| Formula | Space group | System | Functional | Remark | Result |
|---|---|---|---|---|---|
| CaCu2S2 | P-3m1, #164 | holes | r2SCAN + SOC | - | S (600 K, doping 1e+18 cm⁻³) 684 uV/K; S (600 K, doping 1e+19 cm⁻³) 486 uV/K; S (600 K, doping 1e+20 cm⁻³) 296 uV/K; S (600 K, doping 1e+21 cm⁻³) 136 uV/K |
| Ag3SeO3F3 | R3 | electrons | r2SCAN + SOC | The undoped crystal's own electrons and holes change the coefficient by 10 μV/K or more up to 10¹⁹ per cm³ at 300 K, up to 10²⁰ at 600 K and up to 10²⁰ at 900 K, and the second set's often at heavier doping and lower temperature too. Those values hang on the overlap, and on giving electrons and holes the same relaxation time. r2SCAN can close a real gap. HSE06 gives these bands a gap of 0.95 eV | S (600 K, doping 1e+18 cm⁻³) -57 uV/K; S (600 K, doping 1e+19 cm⁻³) -58 uV/K; S (600 K, doping 1e+20 cm⁻³) -61 uV/K |
| O6Rh2W | P42/mnm, #136 | CB electrons | HSE06 + SOC | - | S (600 K, doping 1e+18 cm⁻³) -544 uV/K; S (600 K, doping 1e+19 cm⁻³) -348 uV/K; S (600 K, doping 1e+20 cm⁻³) -170 uV/K; S (600 K, doping 1e+21 cm⁻³) -101 uV/K |
| InGa2As3 | Cc | electrons | r2SCAN + SOC | The undoped crystal's own electrons and holes change the coefficient by 10 μV/K or more up to 10¹⁸ per cm³ at 900 K, and the second set's often at heavier doping and lower temperature too. Those values hang on the gap, and on giving electrons and holes the same relaxation time. r2SCAN usually makes a gap too narrow. HSE06 gives these bands a gap of 0.91 eV | S (600 K, doping 1e+18 cm⁻³) -197 uV/K; S (600 K, doping 1e+19 cm⁻³) -75 uV/K |